DFT results

DFT-r2SCAN predicts that CuSc6S5 (C2/m) has an energy above the convex hull of 16 meV per atom, a cohesive energy of the solid of 5.37 eV per atom, a density of states at the Fermi energy of 0.36 per eV per atom, a bare Sommerfeld coefficient of 10.1 mJ/(mol K²) and a crystal density of 3.83 g/cc.
r2SCAN+rVV10 gives ordered Ba0.25Ca0.75Se (P4/mmm) a constant-volume heat capacity at 50 K of 19.4 J/(mol K), a constant-volume heat capacity at 100 K of 37.0 J/(mol K), a constant-volume heat capacity at 200 K of 46.0 J/(mol K), a constant-volume heat capacity at 298 K of 48.0 J/(mol K), a constant-volume heat capacity at 600 K of 49.4 J/(mol K) and a constant-volume heat capacity at 1000 K of 49.8 J/(mol K).
DFT-r2SCAN gives Ca2ScNi9 (R-3m) an energy above the convex hull of 32 meV per atom, a cohesive energy of the solid of 4.35 eV per atom, a density of states at the Fermi energy of 0.65 per eV per atom, a bare Sommerfeld coefficient of 18.2 mJ/(mol K²) and a crystal density of 6.60 g/cc.
DFT-r2SCAN gives Ag2CuAsS4 (I-4) a vibrational entropy S_vib at T = 50 K of 56.0 J/(mol K), a vibrational entropy S_vib at T = 100 K of 121.6 J/(mol K), a vibrational entropy S_vib at T = 200 K of 223.2 J/(mol K), a vibrational entropy S_vib at T = 298 K of 293.6 J/(mol K), a vibrational entropy S_vib at T = 600 K of 427.2 J/(mol K) and a vibrational entropy S_vib at T = 1000 K of 528.0 J/(mol K).
DFT-r2SCAN gives ZrMoMn4 (F-43m) an energy above the convex hull of 90 meV per atom, a cohesive energy of the solid of 4.03 eV per atom, a density of states at the Fermi energy of 0.63 per eV per atom, a bare Sommerfeld coefficient of 8.94 mJ/(mol K²) and a crystal density of 7.42 g/cc.
DFT-r2SCAN gives FeRhS4 (P21/c) an energy above the convex hull of 64 meV per atom, a cohesive energy of the solid of 4.13 eV per atom, a density of states at the Fermi energy of 0.46 per eV per atom, a bare Sommerfeld coefficient of 6.54 mJ/(mol K²) and a crystal density of 5.54 g/cc.
PBEsol+DMFT gives TiW2NbO8 (Cmm2) a Sommerfeld coefficient γ of 14.47 mJ/(mol K²).
a learned potential, harmonic, at constant volume, on a structure that the potential relaxed and DFT didn't predicts that NiAl8Ge (P4/mmm) has a harmonic heat capacity at 298 K by a learned potential of 229 J/(mol K).
PBEsol+DMFT predicts that Hf2NbVN4 (Cm) has a Sommerfeld coefficient γ of 7.520 mJ/(mol K²).
r2SCAN+rVV10 gives luzonite-type In0.75Ga0.25As (P-43m) a vibrational entropy S_vib at T = 50 K of 11.0 J/(mol K), a vibrational entropy S_vib at T = 100 K of 28.2 J/(mol K), a vibrational entropy S_vib at T = 200 K of 55.4 J/(mol K), a vibrational entropy S_vib at T = 298 K of 73.8 J/(mol K), a vibrational entropy S_vib at T = 600 K of 107.6 J/(mol K) and a vibrational entropy S_vib at T = 1000 K of 132.8 J/(mol K).
r2SCAN+rVV10 predicts that NiV2Se5 (Cmcm) has an energy above the convex hull of 72 meV per atom, a cohesive energy of the solid of 4.23 eV per atom, a density of states at the Fermi energy of 0.22 per eV per atom, a bare Sommerfeld coefficient of 4.24 mJ/(mol K²) and a crystal density of 5.70 g/cc.
DFT-r2SCAN predicts that Ag3PSe4 (Pmn21) has a bulk modulus without zero-point or thermal effects of 41 GPa, a modulus of hydrostatic compression at a temperature of 0 K of 40 GPa, a modulus of hydrostatic compression at a temperature of 300 K of 36 GPa, a heat capacity C_p at 300 K of 195.2 J/(mol K) and a specific heat capacity at 300 K of 0.292 J/g·K.